HSE06+SOC run on rock-salt BaS (Fm-3m), holes finished: Seebeck coefficient at 300 K (doping 1e+18 per cm³) = 597 μV/K, Seebeck coefficient at 300 K (doping 1e+19 per cm³) = 401 μV/K, Seebeck coefficient at 300 K (doping 1e+20 per cm³) = 227 μV/K, Seebeck coefficient at 300 K (doping 1e+21 per cm³) = 117 μV/K